According to HSE06, a Cd–S defect pair (Cd_Ga–S_N) in GaN has a binding energy (positive if they attract) (Fermi level at the valence band's top) of 0.15 eV, a binding energy (positive if they attract) (Fermi level at mid-gap) of 0.57 eV, a binding energy (positive if they attract) (Fermi level at the conduction band's bottom) of 0.57 eV and a binding energy (positive if they attract) (between neutral defects) of 3.30 eV. At the PBE0 level, a Ca–Zn defect pair (Ca_Ga–Zn_Ga) in beta-Ga2O3 shows a binding energy (positive if they attract) (Ca_Ga(0) + Zn_Ga(0) → Ca_Ga–Zn_Ga(0)) of 0.38 eV, a binding energy (positive if they attract) (Ca_Ga(-1) + Zn_Ga(0) → Ca_Ga–Zn_Ga(-1)) of 0.17 eV and a binding energy (positive if they attract) (Ca_Ga(-1) + Zn_Ga(-1) → Ca_Ga–Zn_Ga(-2)) of -0.40 eV. At the HSE06 level, a H–H defect pair (H_i–H_i) in h-BN (remark: H_i–H_i(+2) is lower with its parts further apart) shows a binding energy (positive if they attract) (Fermi level at the valence band's top) of -1.04 eV. At the PBE0 level, a vacancy–H defect pair (Vac_Sc–H_i) in C-type O3Sc2 (remark: the host may rearrange around v_Sc–H_i(+2); the host may rearrange around v_Sc(+1)) shows a binding energy (positive if they attract) (v_Sc(+1) + H_i(+1) → v_Sc–H_i(+2)) of 0.88 eV. At the r2SCAN level, a B–F defect pair (B_Si–F_O) in α-quartz O2Si (remark: B_Si–F_O(-2) has rearranged away from the named sites) shows a binding energy (positive if they attract) (B_Si(-1) + F_O(-1) → B_Si–F_O(-2)) of -0.92 eV. According to HSE06, a N–Zn defect pair (N_O–Zn_Ga) in GaInO4Zn [P2/m, monoclinic] (chemically ordered alloy) (remark: N_O–Zn_Ga(+3) may not be converged; N_O(+4) may not be converged) has a binding energy (positive if they attract) (N_O(+4) + Zn_Ga(-1) → N_O–Zn_Ga(+3)) of 1.73 eV. According to HSE06, a Cl–vacancy defect pair (Cl_Se–Vac_W) in 2H-Se2W has a binding energy (positive if they attract) (Cl_Se(+1) + v_W(-1) → Cl_Se–v_W(0)) of 1.71 eV, a binding energy (positive if they attract) (Cl_Se(+1) + v_W(-2) → Cl_Se–v_W(-1)) of 2.12 eV and a binding energy (positive if they attract) (Cl_Se(0) + v_W(-2) → Cl_Se–v_W(-2)) of 2.35 eV. According to HSE06, an O–vacancy defect pair (O_As–Vac_As) in AlAs (remark: the host may rearrange around O_As–v_As(-1); O_As–v_As can rearrange into a lower defect) has a binding energy (positive if they attract) (Fermi level at the conduction band's bottom) of 0.54 eV. According to HSE06, Al on C's site next to interstitial H in C [Fd-3m] has a binding energy (positive if they attract) (Al_C(-1) + H_i(+1) → Al_C–H_i(0)) of 2.57 eV, a binding energy (positive if they attract) (Al_C(-1) + H_i(0) → Al_C–H_i(-1)) of -0.30 eV and a binding energy (positive if they attract) (Al_C(-1) + H_i(-1) → Al_C–H_i(-2)) of -1.26 eV. According to HSE06, W on Hf's site next to interstitial H in HfZrO4 [Pc] (an ordered alloy) has a binding energy (positive if they attract) (W_Hf(+2) + H_i(+1) → W_Hf–H_i(+3)) of -0.23 eV, a binding energy (positive if they attract) (W_Hf(+1) + H_i(+1) → W_Hf–H_i(+2)) of -0.07 eV, a binding energy (positive if they attract) (W_Hf(0) + H_i(+1) → W_Hf–H_i(+1)) of 0.15 eV, a binding energy (positive if they attract) (W_Hf(+1) + H_i(-1) → W_Hf–H_i(0)) of 0.93 eV, a binding energy (positive if they attract) (W_Hf(0) + H_i(-1) → W_Hf–H_i(-1)) of 0.23 eV and a binding energy (positive if they attract) (W_Hf(-1) + H_i(-1) → W_Hf–H_i(-2)) of 0.34 eV. According to HSE06, a vacancy of O next to a vacancy of Si in HfSiO4 [I41/amd] (remark: the host may rearrange around v_O–v_Si(-4); v_O–v_Si(-4) may not be converged; v_O–v_Si can rearrange into a lower defect; some electrons of v_O(-3) may be the host's own; v_Si(-4) may not be converged; v_Si can rearrange into a lower defect) has a binding energy (positive if they attract) (Fermi level at the conduction band's bottom) of -2.77 eV. At the HSE06 level, a N–Ti defect pair (N_O–Ti_Hf) in monoclinic HfO2 [P21/c, monoclinic] (remark: the host may rearrange around N_O–Ti_Hf(+5); the host may rearrange around N_O(+6); N_O(+6) may not be converged) shows a binding energy (positive if they attract) (Fermi level at the host's own trapped hole's level) of 0.72 eV. According to HSE06, a Sn–F defect pair (Sn_In–F_i) in c-In2O3 (remark: Sn_In–F_i(+1) is lower with its parts further apart; F_i(+1) can rearrange into a lower defect; F_i can rearrange into a lower defect) has a binding energy (positive if they attract) (Fermi level at the host's own trapped hole's level) of -0.26 eV. According to HSE06, a vacancy–H defect pair (Vac_Zn–H_i) in TeZn has a binding energy (positive if they attract) (Fermi level at the valence band's top) of 0.90 eV, a binding energy (positive if they attract) (Fermi level at mid-gap) of 1.48 eV and a binding energy (positive if they attract) (between neutral defects) of 2.50 eV. At the r2SCAN level, P on C's site next to interstitial C in 4H-SiC [P63mc] (remark: P_C–C_i(+3) has rearranged away from the named sites) shows a binding energy (positive if they attract) (P_C(+1) + C_i(+2) → P_C–C_i(+3)) of -0.96 eV. According to HSE06, a Li–Na defect pair (Li_Zn–Na_Zn) in OZn (remark: a level of Li_Zn(0) may be missing; Li_Zn probably holds its hole too weakly here; a level of Na_Zn may be missing) has a binding energy (positive if they attract) (Li_Zn(0) + Na_Zn(-1) → Li_Zn–Na_Zn(-1)) of 0.39 eV.